{"compound": "KErS2", "space_group": "#166", "method": "r²SCAN+rVV10", "formation energy from the elements [eV atom⁻¹]": -2.21}
{"compound": "NaGaS", "space_group": "#63", "method": "r2SCAN meta-GGA", "formation energy from the elements [eV atom⁻¹]": -0.94}
{"compound": "CaMgPb", "space_group": "#216", "method": "r2SCAN meta-GGA", "formation energy from the elements [eV atom⁻¹]": -0.50}
{"compound": "YbNiSb", "space_group": "F-43m", "method": "r2SCAN meta-GGA", "formation energy from the elements [eV atom⁻¹]": -0.76}
{"compound": "PbMgO2", "space_group": "P4/nmm", "method": "DFT (PBE)", "formation energy from the elements [eV atom⁻¹]": -1.60}
{"compound": "BiOF (bismuthyl fluoride)", "space_group": "#129", "method": "DFT (PBE)", "formation energy from the elements [eV atom⁻¹]": -1.63}
{"compound": "CaPd2P2", "space_group": "I4/mmm", "method": "r²SCAN+rVV10", "formation energy from the elements [eV atom⁻¹]": -0.93}
{"compound": "SrAg2SiS4", "space_group": "#121", "method": "HSE06 hybrid DFT", "formation energy from the elements [eV atom⁻¹]": -0.99}